Calculated properties

With PET-MAD-S 1.6 (machine-learned potential), we obtain for W<sub>2</sub>MoB<sub>6</sub> [R-3m, rhombohedral] a volume of 8.7 Å³/atom.

With r²SCAN, we obtain for Nb<sub>2</sub>Ta<sub>2</sub>CN [P3m1, trigonal] a volume of 13.7 Å³/atom.